Task: estimate the PET-OMAD-S (machine-learned potential) result for ScAlB2N4 [#160].
Answer: unit cell volume (hexagonal axes) 212.7 Å³, number of formula units Z 3 and volume per atom 8.862 Å³

Task: estimate the rVV10 result for InBSb2 [#156].
Answer: unit cell volume (4 atoms) 107.6 Å³

Task: estimate the r²SCAN result for Co2IrSn [P3m1].
Answer: unit cell volume (48 atoms) 729.1 Å³ and volume per atom 15.19 Å³

Task: estimate the r²SCAN result for Ba2PtAu [#38].
Answer: unit cell volume 252.3 Å³ and number of formula units Z 2

Task: estimate the r²SCAN result for K2NaZn3P3 [#187].
Answer: unit cell volume 206.8 Å³, number of atoms in the cell 9 and volume per atom 22.98 Å³

Q: What does GGA-PBEsol give for CsCo2P2 [I4/mmm]?
A: The unit cell volume is 189.4 Å³ and the number of formula units Z is 2.

Task: estimate the GGA-PBEsol result for Li2PdAl [F-43m].
Answer: unit cell volume 219.8 Å³ and number of atoms in the cell 16

Q: What does GGA-PBEsol give for CaCdC2O6 [R-3]?
A: The unit cell volume (hexagonal axes) is 354.4 Å³, the number of atoms in the cell is 30 and the volume per atom is 11.81 Å³.

Task: estimate the GGA-PBEsol result for lutetium monoselenide (LuSe) [#194].
Answer: unit cell volume 86.79 Å³ and number of formula units Z 2

Task: estimate the vdW-DF result for KNa2Au3SbP [#160].
Answer: unit cell volume (hexagonal axes) 645.0 Å³, number of atoms in the cell 24 and volume per atom 26.87 Å³

Task: estimate the PET-OMATPES (a learned potential that was trained on r²SCAN), at its own relaxed structure and not DFT's result for D024 ZrPd3.
Answer: unit cell volume (Z = 4) 256.6 Å³ and volume per atom 16.04 Å³

Task: estimate the GGA-PBEsol result for Al2WHfN4 [#156].
Answer: unit cell volume 156.7 Å³ and number of atoms in the cell 16

Q: What does r²SCAN give for La2TeO5 [#14]?
A: The unit cell volume is 513.0 Å³ and the number of atoms in the cell is 32.

Q: What does MACE-MPA-0 (machine-learned potential) give for LaScAl2O6 [P-3m1]?
A: The unit cell volume is 120.1 Å³ and the number of formula units Z is 1.

Q: What does GGA-PBEsol give for CdHgO2 [#129]?
A: The unit cell volume is 108.3 Å³ and the number of formula units Z is 2.

Q: What does PET-OMat-S (machine-learned potential) give for Ni3Fe [P63/mmc]?
A: The unit cell volume is 88.01 Å³, the number of atoms in the cell is 8 and the volume per atom is 11.00 Å³.

Q: What does GGA-PBE give for potassium fluoride (KF) [#216]?
A: The unit cell volume is 210.7 Å³ and the number of atoms in the cell is 8.

Task: estimate the PET-MAD-S 1.6 (machine-learned potential) result for Hf2Ti3Mo3N8 [Pm].
Answer: unit cell volume 165.8 Å³ and number of atoms in the cell 16

Task: estimate the PET-OMat-S (machine-learned potential) result for YCo3B2 [#191].
Answer: unit cell volume (6 atoms) 65.23 Å³

Task: estimate the CHGNet 0.3.0+D3(BJ) (machine-learned potential) result for Sc3In2GaN6 [#12].
Answer: unit cell volume 273.5 Å³, number of atoms in the cell 24 and volume per atom 11.40 Å³

Task: estimate the HSE06+D3(BJ) result for SnPt2S6 [#12].
Answer: unit cell volume 349.3 Å³ and number of atoms in the cell 18

Task: estimate the r²SCAN+U result for CoSnTeO6 [#163].
Answer: unit cell volume 210.1 Å³ and number of atoms in the cell 18

Q: What does r²SCAN give for CdMgTiSe4 [#82]?
A: The unit cell volume (Z = 2) is 389.0 Å³.

Task: estimate the LDA result for MnPt2Cd [#123].
Answer: unit cell volume (4 atoms) 59.21 Å³

Task: estimate the r²SCAN result for NaZrS2 [#166].
Answer: unit cell volume (hexagonal axes) 238.2 Å³ and number of atoms in the cell 12

Q: What does rev-vdW-DF2 give for SnBiS [C2/m]?
A: The unit cell volume (Z = 4) is 361.0 Å³.

Q: What does PET-OMat-S (machine-learned potential) give for NbNi2Si2 [#139]?
A: The unit cell volume (Z = 2) is 129.9 Å³.

Q: What does r²SCAN give for rhodium monophosphide (RhP) [#63]?
A: The unit cell volume (Z = 4) is 123.4 Å³.

Q: What does r²SCAN give for HfZr2N4 [#166]?
A: The unit cell volume (hexagonal axes, Z = 3) is 256.6 Å³.

Q: What does GGA-PBEsol give for InFeGaF6 [C2]?
A: The unit cell volume (Z = 2) is 289.5 Å³ and the volume per atom is 16.08 Å³.

Task: estimate the SevenNet-0+D3(BJ) (machine-learned potential) result for PbFCl-type BaFI.
Answer: unit cell volume (Z = 2) 173.7 Å³ and volume per atom 28.95 Å³

Q: What does GGA-PBEsol give for CoPt3 [P4/nmm]?
A: The unit cell volume (8 atoms) is 111.9 Å³.